Computed values

Crystal & Symmetry & Functional & Result \\
\hline
monoclinic GeSc$_{2}$Te$_{4}$ & C2/m & DFT (r2SCAN) & conventional cell volume 419.2 Å³; number of formula units Z 2 \\
monoclinic O$_{3}$S & P2$_{1}$/c & r²SCAN+D3(BJ) & conventional cell volume (Z = 4) 202.1 Å³ \\
hexagonal GeNa$_{2}$SnZn$_{2}$ & P$\bar{6}$m2 & PET-OMat-S (machine-learned potential) & conventional cell volume 126.9 Å³; number of formula units Z 1 \\
cubic In$_{3}$Si$_{23}$ & Pm$\bar{3}$n & DFT (r2SCAN) & conventional cell volume 1058 Å³; number of formula units Z 2 \\
trigonal Al$_{4}$C$_{11}$Nb$_{4}$Si$_{4}$ & P3m1 & DFT (r2SCAN) & conventional cell volume 253.7 Å³; number of formula units Z 1; volume per atom 11.03 Å³ \\
orthorhombic AlInLiSc & Pmmm & SCAN+rVV10 & conventional cell volume 76.66 Å³; number of atoms in the cell 4 \\
orthorhombic PRbSe$_{3}$ & Immm & PET-OMat-S (machine-learned potential) & conventional cell volume 682.4 Å³; number of formula units Z 4 \\
tetragonal CaGa$_{3}$Ni & I4mm & DFT (r2SCAN) & conventional cell volume 179.0 Å³; number of atoms in the cell 10 \\
cubic Li$_{2}$MgSi & F$\bar{4}$3m & DFT (PBEsol) & conventional cell volume 254.1 Å³; number of atoms in the cell 16; volume per atom 15.88 Å³ \\
Zr$_{4}$C$_{2}$SbTe & P$\bar{6}$m2, #187 & PET-OMat-S (machine-learned potential) & conventional cell volume (8 atoms) 145.4 Å³; volume per atom 18.18 Å³ \\
hexagonal B$_{4}$MgW & P6/mmm & DFT (r2SCAN) & conventional cell volume 54.24 Å³; number of formula units Z 1 \\
tetragonal Ag$_{2}$GeMgS$_{4}$ & I$\bar{4}$2m & DFT (PBEsol) & conventional cell volume 349.2 Å³; number of formula units Z 2 \\
tetragonal O$_{2}$V & P4$_{2}$/m & r²SCAN+U & conventional cell volume 118.3 Å³; number of formula units Z 4 \\
monoclinic Mg$_{2}$Na$_{3}$O$_{6}$Sb & C2/m & DFT (r2SCAN) & conventional cell volume (24 atoms) 263.5 Å³; volume per atom 10.98 Å³ \\
orthorhombic Ga$_{3}$N$_{2}$ & Cmc2$_{1}$ & DFT (r2SCAN) & conventional cell volume 2046 Å³; number of formula units Z 32; volume per atom 12.79 Å³ \\
trigonal AlAs$_{4}$In$_{2}$Sc & P3m1 & DFT (PBEsol) & conventional cell volume (Z = 1) 213.7 Å³ \\
Hf2CN & Pmma & r²SCAN+SOC & conventional cell volume (Z = 2) 96.14 Å³ \\
monoclinic HfSe$_{2}$Te$_{2}$Zr & P2/m & PBE+D3(BJ) & conventional cell volume 159.7 Å³; number of formula units Z 1; volume per atom 26.62 Å³ \\
monoclinic Al$_{2}$Ca$_{3}$P$_{4}$ & C2/c & hybrid DFT (HSE06) & conventional cell volume (36 atoms) 801.4 Å³ \\
monoclinic BaGa$_{2}$Ge$_{4}$ & C2/m & DFT (PBEsol) & conventional cell volume 341.0 Å³; number of formula units Z 2 \\
orthorhombic AlGaHf$_{2}$Hg$_{2}$Ti$_{2}$ & Pmm2 & DFT (r2SCAN) & conventional cell volume 291.2 Å³; number of formula units Z 2 \\
orthorhombic BNi$_{2}$ & Fddd & DFT (r2SCAN) & conventional cell volume (Z = 16) 409.9 Å³ \\
In2GaBi3 & Cm & DFT (r2SCAN) & conventional cell volume (Z = 2) 345.4 Å³; volume per atom 28.78 Å³ \\
phenanthrene (C$_{14}$H$_{10}$) & - & PET-OMat-S+D3(BJ) (machine-learned potential) & conventional cell volume (Z = 2) 458.0 Å³; volume per atom 9.541 Å³ \\
hexagonal NV & P6$_{3}$mc & DFT (PBEsol) & conventional cell volume (Z = 2) 41.55 Å³ \\
hexagonal AlB$_{4}$Cr & P6/mmm & DFT (r2SCAN) & conventional cell volume 49.44 Å³; number of formula units Z 1 \\
tetragonal AlCaNi$_{2}$ & P4/mmm & SevenNet-l3i5 (machine-learned potential) & conventional cell volume (4 atoms) 61.52 Å³; volume per atom 15.38 Å³ \\
monoclinic LaN$_{3}$W & P2$_{1}$/m & DFT (LDA) & conventional cell volume (10 atoms) 159.3 Å³; volume per atom 15.93 Å³ \\
cubic Ba$_{3}$OSc & Pm$\bar{3}$m & DFT (PBEsol) & conventional cell volume (Z = 1) 165.0 Å³ \\
rhombohedral Ba$_{2}$STe & R$\bar{3}$m & DFT (PBEsol) & conventional cell volume (hexagonal axes) 438.9 Å³; number of formula units Z 3 \\
MgTaN2 & P63/mmc & DFT (r2SCAN) & conventional cell volume (Z = 2) 84.72 Å³ \\
rhombohedral Ge$_{4}$Ir$_{3}$ & R$\bar{3}$m & DFT (PBEsol) & conventional cell volume (hexagonal axes, Z = 3) 347.3 Å³ \\